First-principles data

Task: estimate the r2SCAN result for Tutton's salt K₂Zn(SO₄)₂·6H₂O.
Answer: cell volume 646.7 Å³ and number of formula units Z 2

Q: What does PET-OMat-S+D3(BJ) (machine-learned potential) give for GeSSe (P3m1)?
A: The cell volume (6 atoms) is 126.6 Å³ and the volume per atom is 21.10 Å³.

Task: estimate the MACE-MPA-0 (machine-learned potential) result for orthorhombic Co₄PtNi (Pmm2, no. 25).
Answer: cell volume (Z = 1) 71.31 Å³

Q: What does r2SCAN give for trigonal Ta₅W (P3̄m1, no. 164)?
A: The cell volume (Z = 1) is 105.7 Å³.

Q: What does r2SCAN give for rhombohedral MgCr₃VS₈ (R3m, no. 160)?
A: The cell volume (hexagonal axes, Z = 3) is 731.5 Å³.

Q: What does r2SCAN give for orthorhombic ZrPtSi₂ (Pmn2₁, no. 31)?
A: The cell volume (Z = 2) is 125.5 Å³ and the volume per atom is 15.69 Å³.

Task: estimate the LDA result for monoclinic SrCaSe₄ (C2, no. 5).
Answer: cell volume 305.3 Å³ and number of formula units Z 2

Q: What does PET-OMat-S (machine-learned potential) give for tetragonal Hf₃Si₂ (P4/mbm, no. 127)?
A: The cell volume (Z = 2) is 181.0 Å³ and the volume per atom is 18.10 Å³.

Task: estimate the PBEsol result for K2PtCl6-type Rb₂TiCl₆.
Answer: cell volume 961.2 Å³, number of formula units Z 4 and volume per atom 26.70 Å³

Q: What does r2SCAN+rVV10 give for ZnSnSbP (Cc)?
A: The cell volume is 421.3 Å³, the number of atoms in the cell is 16 and the volume per atom is 26.33 Å³.

Q: What does r2SCAN give for L12 TiAl3 (Pm-3m)?
A: The cell volume is 61.91 Å³ and the number of formula units Z is 1.

Task: estimate the r2SCAN result for tetragonal HfZrN₂ (P4/mmm, no. 123).
Answer: cell volume 47.28 Å³ and number of formula units Z 1

Task: estimate the r2SCAN result for rhombohedral Nb₃Mo₃PtAl (R3, no. 146).
Answer: cell volume (hexagonal axes, 24 atoms) 390.8 Å³

Task: estimate the r2SCAN result for orthorhombic Ti₂NiGe₂ (Pmn2₁, no. 31).
Answer: cell volume (Z = 16) 1233 Å³

Q: What does r2SCAN give for Y7NbSi8O28 (P1)?
A: The cell volume (Z = 1) is 561.4 Å³.

Task: estimate the r2SCAN result for cubic SrHfO₃ (Pm3̄m, no. 221).
Answer: cell volume (5 atoms) 69.85 Å³ and volume per atom 13.97 Å³

Task: estimate the LDA result for tetragonal In₂GaAl₃As₆ (P4̄m2, no. 115).
Answer: cell volume 287.2 Å³ and number of atoms in the cell 12

Task: estimate the MACE-MPA-0 (machine-learned potential) result for rhombohedral BiRuO₃ (R3c, no. 161).
Answer: cell volume (hexagonal axes, Z = 6) 383.5 Å³

Q: What does SCAN give for face-centered cubic Ru?
A: The cell volume (4 atoms) is 52.63 Å³.

Q: What does PBEsol give for full-Heusler AlTaFe2 (Fm-3m)?
A: The cell volume (Z = 4) is 199.7 Å³ and the volume per atom is 12.48 Å³.

Q: What does r2SCAN give for trigonal Ta₂Re (P3̄m1, no. 164)?
A: The cell volume is 50.01 Å³, the number of formula units Z is 1 and the volume per atom is 16.67 Å³.

Task: estimate the r2SCAN+SOC result for TaV4W (F-43m).
Answer: cell volume (24 atoms) 346.9 Å³

Task: estimate the r2SCAN result for orthorhombic W₁₅CoRu₄₈ (Fmm2, no. 42).
Answer: cell volume (Z = 4) 3579 Å³

Task: estimate the r2SCAN result for trigonal SrZr₂As₃ (P3̄m1, no. 164).
Answer: cell volume 139.4 Å³ and number of atoms in the cell 6